Ag5GaTe6 (space group C2/m, #12) was studied in r2SCAN+rVV10, where its mean Bader charge (Ag) equals 0.18 e, its mean Bader charge (Ga) equals 0.65 e and its mean Bader charge (Te) equals -0.26 e.